Compound & Space group & Theory & Remark & Total magnetic moment [μB per formula unit] \\
\hline
Al1 B6 Ta2 & P6/mmm, #191 & r2SCAN & - & 0.00 \\
Al3 Gd1 La2 Te6 & P1, #1 & HSE06 & another spin order may be lower & 7.00 \\
B27 FeB & - & PBEsol & - & 1.16 \\
In2 Ti1 Zr1 & I4/mmm, #139 & r2SCAN & - & 0.00 \\
VCoSi & F-43m & r2SCAN & - & 0.00 \\
Cu2 La1 O5 Sr1 & P4/mmm, #123 & r2SCAN & - & 0.00 \\
B1 Fe1 Pt1 & Fmmm, #69 & LDA & another spin order may be lower & 2.24 \\
Cl1 Ni1 Se1 & Pmmn, #59 & r2SCAN+rVV10 & - & 0.00 \\